First-principles data

[DFT-PBEsol] tetragonal Hf2TiNbN (space group No. 123): volume of the conventional unit cell (Z = 1) = 80.51 Å³, volume per atom = 16.10 Å³
[DFT-r2SCAN] Y2ZnRuO6 (space group P21/m): volume of the unit cell (Z = 2) = 248.6 Å³, volume per atom = 12.43 Å³
[DFT-PBEsol] trigonal SrPbTeO6 (space group No. 149): unit-cell volume = 137.3 Å³, number of formula units Z = 1
[DFT (LDA)] monoclinic ZrTaWMo (space group No. 6): unit cell volume (4 atoms) = 67.58 Å³, volume per atom = 16.89 Å³
[MACE-MPA-0 (machine-learned potential)] tetragonal CaLa2InS (space group No. 123): unit-cell volume = 162.5 Å³, number of atoms in the cell = 5, volume per atom = 32.49 Å³
[DFT-r2SCAN] YLuO3 (space group R3c): volume of the unit cell (hexagonal axes) = 421.3 Å³, number of atoms in the cell = 30
[r2SCAN+D4] rhombohedral PCl3 (phosphorus trichloride) (space group No. 148): volume of the conventional unit cell (hexagonal axes, Z = 6) = 722.4 Å³
[r2SCAN+rVV10] orthorhombic SrCuCmSe3 (space group No. 63): volume of the conventional unit cell = 594.2 Å³, number of atoms in the cell = 24